Simulation summary

Compound, Symmetry, Case, Functional, "S (300 K, doping 1e+18 cm⁻³) [μV K⁻¹]", "S (300 K, doping 1e+19 cm⁻³) [μV K⁻¹]", "S (300 K, doping 1e+20 cm⁻³) [μV K⁻¹]", "S (300 K, doping 1e+21 cm⁻³) [μV K⁻¹]"
RbCu₂TaTe₄, Ama2, conduction electrons, HSE06 + SOC, -612, -415, -234, -97